{"compound": "sodium azide", "space_group": "Pnnm, No. 58", "method": "DFT-HSE06", "total spin moment per formula unit [μB]": 0.00}
{"compound": "PdNbTe₅", "space_group": "Pnma, No. 62", "method": "r2SCAN+rVV10", "total spin moment per formula unit [μB]": 0.00}
{"compound": "RuCrV₂", "space_group": "P4/mmm, No. 123", "method": "DFT-r2SCAN", "total spin moment per formula unit [μB]": 0.02}
{"compound": "Mn2ZnAs2", "space_group": "P-3m1", "method": "AM05", "remark": "in its own antiferromagnetic order", "total spin moment per formula unit [μB]": 0.00}
{"compound": "Ti₂LaKO₆", "space_group": "P4/mmm, No. 123", "method": "r2SCAN+rVV10", "total spin moment per formula unit [μB]": 0.00}
{"compound": "MnSrC₂O₆", "space_group": "R-3m, No. 166", "method": "DFT-r2SCAN", "total spin moment per formula unit [μB]": 0.00}
{"compound": "Ni₃CdCs₄F₁₂", "space_group": "R-3m, No. 166", "method": "LAK", "remark": "other calculations of this phase find no net moment", "total spin moment per formula unit [μB]": 6.0}
{"compound": "Sr3MgNb2O9", "space_group": "P-3m1", "method": "DFT-r2SCAN", "total spin moment per formula unit [μB]": 0.00}